compound & symmetry & theory & remark & net moment per formula unit [μB] \\
\hline
Ba8Rh3RuO16 & #139 & r2SCAN meta-GGA & - & 4.92 \\
Y4PdBi & P21/m & r2SCAN meta-GGA & - & 0.46 \\
Fe2IrO6 & #136 & r2SCAN+U & - & 0.00 \\
Fe4CoPt3 & #139 & r2SCAN meta-GGA & - & 15.13 \\
BaRuO4 & #88 & r2SCAN+rVV10 & - & 0.00 \\
Mn2Au3Cu & #123 & WC & - & 0.00 \\
Ti2Sb & #194 & DFT (PBEsol) & - & 0.00 \\
VO2 (vanadium(IV) oxide) & #141 & DFT-LDA & another spin order may be lower & 0.92 \\
Mn6CN2 & #162 & DFT (PBEsol) & other calculations of this phase find no net moment & 10.69 \\
MgZnMn2O6 & #146 & r2SCAN+U & - & 6.0 \\
BaTi2N2Se2 & #71 & HSE06 hybrid DFT & - & 0.00 \\
HfVS4 & #115 & DFT (PBE) & another spin order may be lower & 1.03 \\
Zr2Sn2FeCo & #90 & mBEEF & another spin order may be lower & 1.63 \\
Li3EuBe2Ge2 & #166 & r2SCAN+rVV10 & - & 7.19 \\
KAg2AuO2 & #72 & r2SCAN meta-GGA & - & 0.00 \\
La2Co2Si & #166 & r2SCAN+rVV10 & - & 0.00 \\
CuAlTeS & #24 & HSE06 hybrid DFT & - & 0.00 \\
TlThF5 & #63 & r2SCAN meta-GGA & - & 0.00 \\
Rh2Pd5Au6Hg2Cd12 & #12 & r2SCAN meta-GGA & - & 0.00 \\
Ra2Cu2O5 & #33 & r2SCAN+U+rVV10 & - & 0.00 \\
TiIr4Zn3 & #229 & r2SCAN meta-GGA & - & 0.00 \\
CuZrF6 (copper(II) hexafluorozirconate) & #12 & SCAN+rVV10 & other calculations of this phase find no net moment & 1.00 \\
Ca6AlSbO2 & #123 & r2SCAN meta-GGA & - & 0.00 \\
Li2ZnGeC6 & #187 & r2SCAN meta-GGA & - & 0.00 \\